Computed values

Within r²SCAN, DyFeNiSi2 [I-4m2] (remark: 4f moments left out) is found to have a total moment μ_tot of 0.00 μB per formula unit.
Within r²SCAN, CuF [Cmcm] is found to have a magnetic moment per formula unit of 0.00 μB.
Within r²SCAN, BiNi2O4 [Fd-3m] (remark: the magnetic order is undecided) is found to have a total magnetic moment per formula unit of 3.1 μB.
Within r²SCAN, SrSnN2 [P63/mmc] is found to have a magnetic moment of 0.00 μB/formula unit.
Within r²SCAN, Ra2LaSbO6 [Fm-3m] is found to have a net moment per formula unit of 0.00 μB.
Within r2SCAN+U, Na2CuTiO4 [C2/m] is found to have a magnetic moment per formula unit of 0.00 μB.
Within r²SCAN, Co7Ag [P-6m2] (remark: another spin order may be lower) is found to have a total spin moment of 12.54 μB/formula unit.
cubic BaFeO3 was studied in v2-sregTM, where its total spin moment equals 3.64 μB per formula unit.